First-principles data

Task: estimate the r2SCAN+rVV10 result for the (311) surface of LiMgPdGa (F-43m) (remark: perhaps lowered by a distortion).
Answer: surface formation energy 0.99 J m⁻²

Task: estimate the r²SCAN result for CsRbCdSnCl6 (R3).
Answer: electron effective mass m* 0.36 m_0

Q: What does r²SCAN give for MnRe on amorphous ZrO2 (remark: a learned potential made the glass)?
A: The vacuum work function of the separated metal slab is 4.367 eV and the ideal work of separation with unrelaxed surfaces is 2.919 J m⁻².

Task: estimate the r²SCAN result for CeEuCu4Si4 (P4/mmm).
Answer: mean atomic volume 16.4 Å³/atom

Q: What does r2SCAN+rVV10 give for Bi2 Cs4 Zn1 (No. 20)?
A: The heat of formation is -0.52 eV/atom.

Task: estimate the r²SCAN result for Au4InSn12 (Im-3).
Answer: avg. Bader vol. (Au) 26.0 Å^3, avg. Bader vol. (In) 29.4 Å^3 and avg. Bader vol. (Sn) 26.3 Å^3

Task: estimate the r²SCAN result for LiCu2O3 (Pmmn).
Answer: maximum ρλ over the transport axes 123 ×10⁻¹⁶ Ω m²

Q: What does r²SCAN give for F1 La1 Se1 (No. 187) (at 600 K)?
A: The frequency at 50% cumulative lattice thermal conductivity is 76 cm^-1 and the frequency at 90% cumulative lattice thermal conductivity is 125 cm^-1.

Q: What does PBEsol give for Ga1 Rh7 (No. 225) (+2.4% uniaxial strain along [001], other dimensions held)?
A: The D(E) averaged from about 0.2 eV below to about 0.2 eV above E$_{F}$ is 1.079 states/eV per atom, the total energy per atom referenced to zero strain is 9.573 meV/atom and the σ (uniaxial, tension positive) is 9.041 GPa.

Q: What does r²SCAN give for Ga1 Ir2 Mo1 (No. 123)?
A: The reflectance (λ = 450 nm) is 54 %, the reflectance (λ = 550 nm) is 64 %, the reflectance (λ = 633 nm) is 63 % and the reflectance (λ = 650 nm) is 61 %.

Task: estimate the r2SCAN+rVV10 result for LaSn2Te4 (Cmcm).
Answer: real permittivity ε′ at 633 nm 18 and optical dielectric constant (imaginary part, 633 nm) 19

Task: estimate the r2SCAN+rVV10 result for Ba1 Br1 Eu1 P1 (No. 160).
Answer: saturation magnetization 0.63 T and spin polarisation P(E$_{F}$) 89 %

Q: What does r²SCAN give for Ba1 Fe1 La1 O6 Sn1 (No. 7) (on the lattice of SrLaFeSnO6)?
A: The magnetic moment is 0.50 μB per atom.

Q: What does r2SCAN+U give for a configurationally random alloy of CaV$_{0.5}$Sn$_{0.5}$O$_{3}$ (No. 62)?
A: The mean atomic volume is 11.6 Å³/atom.

Q: What does r²SCAN give for Cu3 Ni1 Zr8 (No. 123)?
A: The plasma frequency is 3.60 eV, the root-mean-square Fermi velocity is 4.33 ×10⁵ m/s, the ρ·λ is 17.7 ×10⁻¹⁶ Ω m², the lowest free-carrier plasma energy is 3.07 eV, the maximum plasma energy ħω_p is 3.83 eV and the ρ × λ (best axis) is 14.6 ×10⁻¹⁶ Ω m².

Task: estimate the G0W0 from r2SCAN result for Ba1 Ca1 Pb1 (No. 62).
Answer: calculated fundamental band gap from G₀W₀ 0.69 eV

Q: What does r²SCAN give for Al1 Ga1 In1 Sb3 (No. 8)?
A: The mean atomic volume is 31.1 Å³/atom.

Task: estimate the r2SCAN+U result for Ba2 La1 O6 W1 (No. 14).
Answer: local magnetic moment on W 0.43 μ_B

Task: estimate the r²SCAN result for stannite Cu$_{2}$BeSnS$_{4}$.
Answer: dimensionless Fröhlich hole–LO-phonon coupling strength 0.36 and electron Fröhlich coupling constant 0.19

Task: estimate the r2SCAN+rVV10 with HSE06 band edges result for substitutional magnesium on the indium site in Ag1 In3 P2 Se2 (No. 115) (site 2f at 0.5 0.5 0.26).
Answer: transition level ε(0/−1) measured from the VBM 0.07 eV and transition level ε(0/−1) measured down from the CBM 0.88 eV

Task: estimate the HSE06 result for KPdPaTe3 (Cmcm).
Answer: calculated energy gap 1.04 eV

Task: estimate the r²SCAN result for Eu1 P2 Zr1 (No. 166).
Answer: mean atomic volume 21.7 Å³/atom

Task: estimate the r²SCAN result for NbMoB3 (Cmcm).
Answer: lowest principal value of ρ$_{e}$-ph at 300 K from r2SCAN with any correction for spin-orbit interaction 13.95 micro-ohm cm

Q: What does r²SCAN give for Ag2 Ca5 Zn1 (No. 140)?
A: The avg. Bader vol. (Ca) is 18.4 Å^3, the avg. Bader vol. (Ag) is 42.1 Å^3 and the avg. Bader vol. (Zn) is 60.0 Å^3.

Task: estimate the r2SCAN+U result for F6 Fe1 Ga1 K1 (No. 15).
Answer: effective hole mass parallel to a 38 m_0

Task: estimate the r2SCAN+rVV10 with HSE06 band edges result for antisite lanthanum on the yttrium sublattice in La1 Te3 Y1 (No. 63) (in the growth that favours it most).
Answer: formation energy for E$_{F}$ in the middle of the band gap 0.48 eV

Task: estimate the r²SCAN result for Cs1 K3 Na8 (No. 156).
Answer: mean atomic volume 51.6 Å³/atom

Q: What does r2SCAN + spin-orbit coupling give for C$_{6}$H$_{8}$MnN$_{2}$O$_{4}$S (No. 63)?
A: The MAE is 0.045 meV per magnetic atom.

Task: estimate the r2SCAN+rVV10 result for Mg1 Se4 Y2 (No. 62).
Answer: density-of-states mass of conduction electrons 1.0 m_0, effective conduction band density of states (300 K) 2.5e+19 cm^-3, energy difference between the first and second conduction bands 0.00 eV, hole effective mass 0.61 m_0, m$_{h}$* (DOS) 0.67 m_0 and effective density of states in the valence band at 300 K 1.4e+19 cm^-3

Task: estimate the r2SCAN+rVV10 with HSE06 band edges result for substitutional tin on the antimony site in Sb2 Te3 (No. 12) (site 4i at 0.02 0 0.29, in the growth that favours it most) (remark: further charges may be stable).
Answer: charge-state +1 formation energy (E$_{F}$ at the VB maximum) 0.66 eV and charge-state -1 formation energy (E$_{F}$ at the VB maximum) 0.82 eV

Task: estimate the HSEsol result for substitutional lead on the nickel site in epsilon-FeSi-type NiSi (6.25% Pb).
Answer: D(E) averaged from about 0.4 eV below to about 0.4 eV above E$_{F}$ 0.224 states/eV per atom

Task: estimate the HISS result for delafossite CuAlO$_{2}$ (No. 166) (+3% biaxial strain in the (10-10) plane, other dimensions held).
Answer: calculated E$_{g}$^dir 4.704 eV